Simulation summary

Q: What does r²SCAN+rVV10 give for NpOF3 (C2/m, monoclinic)?
A: The effective density of states in the valence band at room temperature is 6.2e+20 cm⁻³, the separation of the two highest valence bands in the VBM spin channel is 0.02 eV and the depth of the opposite-spin valence-band top below the VBM is 1.45 eV.

Task: estimate the HSE06 hybrid DFT result for ordered NaHg0.5Zn0.5Br3 (R32, rhombohedral).
Answer: calculated smallest direct gap 3.66 eV, bandgap calculated with spin–orbit coupling (SOC) 3.54 eV and calculated E_g^dir (with SOC) 3.54 eV

Task: estimate the r²SCAN+rVV10 result for a film of rhombohedral PtTe (0001) on hexagonal MoP (0001).
Answer: work of separation 2.46 J/m^2, minimum interfacial distance 2.64 Å and Φ(PtTe) − Φ(MoP) 0.49 eV

Q: What does r2SCAN meta-GGA give for CsNaZnH4 (P21/m)?
A: The energy above the ground-state hull is 0.0 meV per atom, the cohesive energy (E_coh) is 2.08 eV per atom and the theoretical density is 3.14 g/cm^3.

Task: estimate the r²SCAN+rVV10 with HSE06 band edges result for tetragonal CuAlS2 (101) covered by 6H SiC (10-10).
Answer: valence band discontinuity ΔE_v (positive if higher in SiC) -0.0501 eV and conduction band discontinuity ΔE_c (positive if higher in SiC) -0.271 eV

Q: What does r2SCAN meta-GGA give for NdHg2 (P6/mmm, hexagonal)?
A: The hyperbolic window width is 0.00 eV and the absorptive part ε_2 of the interband dielectric function averaged from 800 to 2500 nm is 25.

Q: What does r2SCAN meta-GGA give for Sc3Hg4Cd (R-3m, rhombohedral)?
A: The orbital-resolved DOS at E_F for Sc 3d (eV⁻¹ per Sc atom) is 0.97, the orbital-resolved DOS at E_F for Hg 5d (eV⁻¹ per Hg atom) is 0.027 and the orbital-resolved DOS at E_F for Cd 4d (eV⁻¹ per Cd atom) is 0.007.

Task: estimate the r²SCAN+rVV10 result for Ta2W3Ge2Si8 (I4/mmm).
Answer: volume 14.1 Å3/atom

Task: estimate the r²SCAN+U result for thortveitite-type Mn2V2O7.
Answer: K_0 100 GPa

Q: What does Boltzmann equation in the hybrid HSE06 give for Sr2CuO3 (Immm, orthorhombic)?
A: The HSE06 BTE fraction of phonon thermal conductivity arising from intermode tunneling at room temperature is 3.56 % and the mean relative phonon linewidth at room temperature (HSE06) is 2.3 %.

Q: What does r2SCAN meta-GGA give for CdO (P3m1)?
A: The mean on-site force constant Φ_ii of Cd is 144 N/m and the mean on-site force constant Φ_ii of O is 151 N/m.

Task: estimate the r²SCAN with HSE06 band edges result for a N_O center in V2O3(SeO4)2 (C2/c, monoclinic) (8f site at (0.24, 0.15, 0.28), in equilibrium with the host's decomposition products) (remark: further charges may be stable).
Answer: charge-state 0 formation energy (E_F at the VB maximum) 3.98 eV and charge-state -1 formation energy (E_F at the VB maximum) 7.50 eV